r2SCAN+rVV10 predicts that Pb₂Np₃S₈ (lead neptunium sulfide) in C2/m has an E(VB) − E(VB−1) in the spin channel of the valence-band maximum of 0.07 eV.
r²SCAN predicts that intermetallic ZrPd₁₄In in P4/mmm has a reflectivity at 450 nm of 60 %, a reflectivity at 550 nm of 60 %, a reflectivity at 633 nm of 62 % and a reflectivity at 650 nm of 63 %.